Calculated properties

tetragonal Co5Fe2Ti in I4/mmm / PBEsol / net moment per formula unit 11.00 μB
orthorhombic NbVO4 in Cmmm / LDA (remark: other calculations of this phase find no net moment) / magnetic moment 1.71 μB/formula unit